Calculated properties

orthorhombic B2Ge2O8Sr (space group No. 62) / r2SCAN / B/G: 1.80 / longitudinal sound velocity vL: 6.33 km s⁻¹ / transverse sound velocity: 3.57 km s⁻¹ / average sound velocity: 3.97 km s⁻¹ / Debye temperature: 519 K / κL,min: 1.4 W/(m K)
tetragonal Al3Co4Hf (space group No. 123) / r2SCAN (remark: metallic, and in good metals electrons carry most of the heat) / B/G: 1.48 / longitudinal sound velocity vL: 6.24 km s⁻¹ / transverse sound velocity: 3.72 km s⁻¹ / average sound velocity: 4.12 km s⁻¹ / Debye temperature: 527 K / κL,min: 1.4 W/(m K)
monoclinic TeTi2 (space group No. 12) / r2SCAN (remark: metallic, and in good metals electrons carry most of the heat) / B/G: 1.59 / longitudinal sound velocity vL: 4.64 km s⁻¹ / transverse sound velocity: 2.72 km s⁻¹ / average sound velocity: 3.01 km s⁻¹ / Debye temperature: 327 K / κL,min: 0.74 W/(m K)
orthorhombic FeMnSc (space group No. 74) / r2SCAN (remark: metallic, and in good metals electrons carry most of the heat) / B/G: 1.53 / longitudinal sound velocity vL: 5.02 km s⁻¹ / transverse sound velocity: 2.97 km s⁻¹ / average sound velocity: 3.29 km s⁻¹ / Debye temperature: 392 K / κL,min: 0.98 W/(m K)
tetragonal Al2Cu5Ga (space group No. 139) / r2SCAN (remark: metallic, and in good metals electrons carry most of the heat) / B/G: 3.14 / longitudinal sound velocity vL: 5.26 km s⁻¹ / transverse sound velocity: 2.49 km s⁻¹ / average sound velocity: 2.80 km s⁻¹ / Debye temperature: 359 K / κL,min: 1.1 W/(m K)
monoclinic PdSnTe3 (space group No. 12) / r²SCAN+rVV10 / B/G: 2.01 / longitudinal sound velocity vL: 2.59 km s⁻¹ / transverse sound velocity: 1.42 km s⁻¹ / average sound velocity: 1.58 km s⁻¹ / Debye temperature: 147 K / κL,min: 0.30 W/(m K)
monoclinic AsBa2Te4 (space group No. 11) / r²SCAN+rVV10 (remark: metallic, and in good metals electrons carry most of the heat) / B/G: 2.09 / longitudinal sound velocity vL: 2.84 km s⁻¹ / transverse sound velocity: 1.54 km s⁻¹ / average sound velocity: 1.71 km s⁻¹ / Debye temperature: 155 K / κL,min: 0.30 W/(m K)
trigonal Ca2InZn6 (space group No. 164) / r2SCAN (remark: metallic, and in good metals electrons carry most of the heat) / B/G: 4.30 / longitudinal sound velocity vL: 3.70 km s⁻¹ / transverse sound velocity: 1.56 km s⁻¹ / average sound velocity: 1.76 km s⁻¹ / Debye temperature: 195 K / κL,min: 0.53 W/(m K)
tetragonal AuNi8 (space group No. 139) / r2SCAN (remark: metallic, and in good metals electrons carry most of the heat) / B/G: 2.33 / longitudinal sound velocity vL: 5.46 km s⁻¹ / transverse sound velocity: 2.85 km s⁻¹ / average sound velocity: 3.19 km s⁻¹ / Debye temperature: 423 K / κL,min: 1.2 W/(m K)
triclinic C20H6F10N2 (space group No. 2) / r²SCAN+rVV10 / B/G: 2.43 / longitudinal sound velocity vL: 3.58 km s⁻¹ / transverse sound velocity: 1.85 km s⁻¹ / average sound velocity: 2.07 km s⁻¹ / Debye temperature: 282 K / κL,min: 0.85 W/(m K)
monoclinic lead cobalt tungstate (space group No. 12) / r²SCAN+U / B/G: 3.38 / longitudinal sound velocity vL: 4.61 km s⁻¹ / transverse sound velocity: 2.13 km s⁻¹ / average sound velocity: 2.40 km s⁻¹ / Debye temperature: 305 K / κL,min: 0.90 W/(m K)
hexagonal As3BiY4 (space group No. 194) / r²SCAN+rVV10 (remark: metallic, and in good metals electrons carry most of the heat) / B/G: 1.56 / longitudinal sound velocity vL: 4.77 km s⁻¹ / transverse sound velocity: 2.80 km s⁻¹ / average sound velocity: 3.11 km s⁻¹ / Debye temperature: 312 K / κL,min: 0.66 W/(m K)
trigonal calcium metaniobate (space group No. 162) / r2SCAN / B/G: 2.17 / longitudinal sound velocity vL: 6.38 km s⁻¹ / transverse sound velocity: 3.41 km s⁻¹ / average sound velocity: 3.81 km s⁻¹ / Debye temperature: 479 K / κL,min: 1.3 W/(m K)
orthorhombic FeNi4Y (space group No. 65) / r2SCAN (remark: metallic, and in good metals electrons carry most of the heat) / B/G: 2.09 / longitudinal sound velocity vL: 5.75 km s⁻¹ / transverse sound velocity: 3.11 km s⁻¹ / average sound velocity: 3.47 km s⁻¹ / Debye temperature: 432 K / κL,min: 1.2 W/(m K)
orthorhombic IrMn3Ti4 (space group No. 47) / r2SCAN (remark: metallic, and in good metals electrons carry most of the heat) / B/G: 1.87 / longitudinal sound velocity vL: 5.55 km s⁻¹ / transverse sound velocity: 3.10 km s⁻¹ / average sound velocity: 3.45 km s⁻¹ / Debye temperature: 429 K / κL,min: 1.1 W/(m K)
rhombohedral B6CrInO18Sr6 (space group No. 148) / r²SCAN+U / B/G: 1.88 / longitudinal sound velocity vL: 6.05 km s⁻¹ / transverse sound velocity: 3.38 km s⁻¹ / average sound velocity: 3.76 km s⁻¹ / Debye temperature: 489 K / κL,min: 1.4 W/(m K)